Calculated properties

According to r²SCAN, La2Ni4IrGe3 (space group P-4m2, #115) has an iridium site moment of 0.29 μ_B.
At the r²SCAN with HSE06 band edges level, an As antisite on the In site in Li4InAsO6 (space group C2, #5) (in the growth regime where the defect forms most readily) (remark: further charges may be stable) shows a formation energy ΔE_f with the Fermi level at the center of the bandgap of 1.37 eV.